When PbBi₂Te₄ in R-3m is calculated with HSE06 with spin-orbit coupling, the band gap by HSE06 with spin-orbit coupling is 0.18 eV, the inversion energy by HSE06 (negative if inverted) is -0.48 eV and the topological band gap by HSE06 is 0.18 eV.